Simulation summary

Formula  Space group  Theory  Result
Sr2Pd3Ag4  Fmmm  r2SCAN meta-GGA  energy above hull 26 meV/atom; cohesive energy 3.42 eV/atom; states at Fermi level 0.30 per eV per atom; unenhanced Sommerfeld coefficient 6.30 mJ/(mol K²); density 8.38 g/cm³
Mg2Pd9Sn  I4mm  r2SCAN meta-GGA  energy above hull 8 meV/atom; cohesive energy 4.10 eV/atom; states at Fermi level 0.76 per eV per atom; unenhanced Sommerfeld coefficient 21.6 mJ/(mol K²); density 10.05 g/cm³; formation energy with spin-orbit coupling -0.469 eV/atom
Hf2FeCo  P4/mmm  r2SCAN meta-GGA  energy above hull 29 meV/atom; cohesive energy 5.80 eV/atom; states at Fermi level 0.42 per eV per atom; unenhanced Sommerfeld coefficient 4.00 mJ/(mol K²); density 12.49 g/cm³; formation energy with spin-orbit coupling -0.285 eV/atom
YbCdP2O7  P-1  r2SCAN meta-GGA  energy above hull 56 meV/atom; cohesive energy 5.24 eV/atom; states at Fermi level 0.32 per eV per atom; unenhanced Sommerfeld coefficient 8.4 mJ/(mol K²); density 5.69 g/cm³; formation energy with spin-orbit coupling -2.535 eV/atom
Co3InGe2  P6/mmm  r2SCAN meta-GGA  energy above hull 12 meV/atom; cohesive energy 4.12 eV/atom; states at Fermi level 0.33 per eV per atom; unenhanced Sommerfeld coefficient 4.62 mJ/(mol K²); density 8.25 g/cm³
Zr2Fe3Co  P63/mmc  r2SCAN meta-GGA  energy above hull 17 meV/atom; cohesive energy 5.23 eV/atom; states at Fermi level 0.69 per eV per atom; unenhanced Sommerfeld coefficient 9.72 mJ/(mol K²); density 7.63 g/cm³
Sr2Mg2Au  C2/c  r2SCAN meta-GGA  energy above hull 74 meV/atom; cohesive energy 2.43 eV/atom; states at Fermi level 0.65 per eV per atom; unenhanced Sommerfeld coefficient 7.60 mJ/(mol K²); density 4.54 g/cm³; formation energy with spin-orbit coupling -0.349 eV/atom
CuNiS4  C2/c  r2SCAN+rVV10  energy above hull 151 meV/atom; cohesive energy 3.74 eV/atom; states at Fermi level 0.37 per eV per atom; unenhanced Sommerfeld coefficient 5.22 mJ/(mol K²); density 3.89 g/cm³